{"formula": "Hf2MoTc", "sg": "Fm-3m", "xc": "r2SCAN", "net moment per formula unit [μB]": 0.00}
{"formula": "cobalt orthoborate kotoite", "xc": "HSE06", "remark": "the magnetic order is undecided", "total spin moment [μB per formula unit]": 3.00}
{"formula": "MgCoO2", "sg": "P4/mmm", "xc": "r²SCAN+U", "total spin moment [μB per formula unit]": 0.00}
{"formula": "MnFe2Co3", "sg": "Cmmm", "xc": "PBEsol", "magnetic moment [μB/formula unit]": 13.70}
{"formula": "CsCoTlF6", "sg": "Imma", "xc": "PBE+U", "net magnetic moment [μB/formula unit]": 0.00}
{"formula": "LiScSe2", "sg": "I41/amd", "xc": "r²SCAN+rVV10", "net magnetic moment [μB/formula unit]": 0.00}
{"formula": "pyrochlore In2Ru2O7", "xc": "r2SCAN", "total magnetization per formula unit [Bohr magnetons]": 0.00}
{"formula": "PrAgAl3", "sg": "I4mm", "xc": "PBEsol+U", "remark": "other calculations of this phase find no net moment", "total magnetization per formula unit [Bohr magnetons]": 2.11}